First-principles data

Compound & Symmetry & Functional & Splitting between the top valence band and the next same-spin band [eV] \\
\hline
GeVO$_4$ & I4$_1$md & r2SCAN+U & 0.04 \\
AgCmS2 & P21/c & r2SCAN & 0.19 \\
Na3BiPu2Te6 & C2/m & r2SCAN+rVV10 & 0.05 \\
SrRuO$_4$ & I4$_1$/amd & r2SCAN & 0.00 \\